DFT results

KRb3Sr4Bi4 (space group I4mm)
functional: PET-OMat-S (machine-learned potential)
unit cell volume: 1167 Å³
number of formula units Z: 2

hexagonal ScSe (space group P6̄m2, hexagonal)
functional: DFT (PBEsol)
unit cell volume (Z = 1): 39.76 Å³
volume per atom: 19.88 Å³

orthorhombic Ca(NH₃)₂(BH₄)₂ (space group Pbcn, orthorhombic)
functional: r2SCAN+rVV10
unit cell volume: 619.4 Å³
number of formula units Z: 4
volume per atom: 8.150 Å³

orthorhombic NaAgCrO₄ (space group Cmcm, orthorhombic)
functional: r2SCAN+rVV10
unit cell volume: 372.7 Å³
number of atoms in the cell: 28

Cd3Hg3Se2Te4 (space group Cm)
functional: DFT (PBEsol)
unit cell volume (Z = 2): 772.3 Å³

orthorhombic ordered Mo₀.₂₅W₀.₇₅ (space group Immm, orthorhombic)
functional: EAM (force field)
unit cell volume: 127.1 Å³
number of atoms in the cell: 8

cubic Fe₇Co (space group Im3̄m, cubic)
functional: DFT (LDA)
unit cell volume: 167.5 Å³
number of formula units Z: 2

Sr2OsN4 (space group P21/m)
functional: DFT (r2SCAN)
unit cell volume (14 atoms): 241.6 Å³
volume per atom: 17.26 Å³